First-principles data

We ran r2SCAN+U on Ba2TaVO6 (space group I4/mmm) and found that its rms displacement at 298 K (O, c) is 0.076 Å and its rms displacement at 298 K (O, perpendicular to c) is 0.075 Å.
We ran r2SCAN+U on O'3-sodium nickelate (space group C2/m) and found that its rms displacement at 298 K (Na, a) is 0.089 Å, its rms displacement at 298 K (Na, b) is 0.086 Å, its rms displacement at 298 K (Na, c) is 0.086 Å, its rms displacement at 298 K (Ni, a) is 0.062 Å, its rms displacement at 298 K (Ni, b) is 0.051 Å and its rms displacement at 298 K (Ni, c) is 0.065 Å.
We ran r²SCAN on Cu2HgSiTeS3 (space group Cm) and found that its rms displacement at 298 K (Si, a) is 0.088 Å, its rms displacement at 298 K (Si, c) is 0.091 Å, its rms displacement at 298 K (Te, a) is 0.095 Å and its rms displacement at 298 K (Te, c) is 0.108 Å.
We ran r²SCAN on Nd2MgIrO6 (space group P21/c) and found that its rms displacement at 298 K (Nd, a) is 0.075 Å, its rms displacement at 298 K (Nd, b) is 0.069 Å, its rms displacement at 298 K (Nd, c) is 0.072 Å, its rms displacement at 298 K (Mg, a) is 0.072 Å, its rms displacement at 298 K (Mg, b) is 0.070 Å and its rms displacement at 298 K (Mg, c) is 0.070 Å.
When beta-Li3TaO4 (space group C2/c) is calculated with r²SCAN, the rms displacement at 298 K (O, a) is 0.079 Å, the rms displacement at 298 K (O, b) is 0.079 Å and the rms displacement at 298 K (O, c) is 0.077 Å.
When La2AgP2O (space group C2/m) is calculated with r²SCAN, the rms displacement at 298 K (La, a) is 0.084 Å, the rms displacement at 298 K (La, b) is 0.079 Å, the rms displacement at 298 K (La, c) is 0.080 Å, the rms displacement at 298 K (Ag, a) is 0.130 Å, the rms displacement at 298 K (Ag, b) is 0.090 Å and the rms displacement at 298 K (Ag, c) is 0.115 Å.
When Y2ScAlO6 (space group P2_1/c) is calculated with r²SCAN, the rms displacement at 298 K (Y, a) is 0.066 Å, the rms displacement at 298 K (Y, b) is 0.061 Å, the rms displacement at 298 K (Y, c) is 0.067 Å, the rms displacement at 298 K (Sc, a) is 0.059 Å, the rms displacement at 298 K (Sc, b) is 0.059 Å and the rms displacement at 298 K (Sc, c) is 0.059 Å.
We ran r²SCAN on Ti4CoBi2 (space group I4/mcm) and found that its rms displacement at 298 K (Ti, c) is 0.084 Å, its rms displacement at 298 K (Ti, perpendicular to c) is 0.081 Å, its rms displacement at 298 K (Co, c) is 0.071 Å, its rms displacement at 298 K (Co, perpendicular to c) is 0.100 Å, its rms displacement at 298 K (Bi, c) is 0.087 Å and its rms displacement at 298 K (Bi, perpendicular to c) is 0.081 Å.